Simulation summary

We ran DFT (r2SCAN) on monoclinic KV3Mo2O14 in Cm and found that its total spin moment is 0.00 μB per formula unit.
When triclinic Ac2NiOsO8 in P-1 is calculated with r2SCAN+U, the magnetic moment per formula unit is 0.00 μB.
When cubic TlHg2UF6 in Fm-3m is calculated with r2SCAN+U, the net moment per formula unit is 1.0 μB.
We ran DFT (r2SCAN) on orthorhombic Y3NiSi3 in Imm2 (remark: the magnetic order is undecided) and found that its magnetic moment per formula unit is 0.79 μB.
When tetragonal Mn2CoGe in P4/mmm is calculated with DFT (PBEsol), the total magnetic moment is 5.15 μB per formula unit.
When SrLaMn3O7 in P21 is calculated with PBE+U (remark: another spin order may be lower), the net magnetic moment is 4.00 μB per formula unit.
When cubic TaTi3 in Fm-3m is calculated with DFT (PBEsol), the net moment is 0.01 μB/formula unit.
We ran DFT (r2SCAN) on monoclinic PdZr7Ge8O32 in C2 and found that its net moment is 0.00 μB/formula unit.
We ran DFT (PBEsol) on Al5MoRh4 in P4/mmm (remark: another spin order may be lower) and found that its magnetic moment is 0.61 μB/formula unit.
We ran DFT (r2SCAN) on CaEuAs in R3m and found that its total magnetic moment per formula unit is 7.90 μB.
When Ti6NbGa in Amm2 is calculated with DFT (PBEsol), the magnetic moment is 0.00 μB per formula unit.
When HfV2SnS8 in Pm is calculated with BEEF-vdW (remark: doubtful: it relaxed to a cell whose proportions differ from the given one's by over 8%; another spin order may be lower), the magnetic moment is 2.00 μB per formula unit.
When monoclinic Ca2NiRhO6 in C2/m is calculated with r2SCAN+U, the magnetic moment is 0.00 μB per formula unit.
When tetragonal ZrNbPt6 in P4/mmm is calculated with DFT (r2SCAN) (remark: the magnetic order is undecided), the magnetic moment per formula unit is 0.37 μB.
When TbBi2O4I in P4/mmm is calculated with DFT (PBE) (remark: 4f moments left out), the net moment per formula unit is 0.00 μB.
We ran r2SCAN+U on monoclinic Na2NiIrO4 in P2/m and found that its total magnetization is 0.00 μB per formula unit.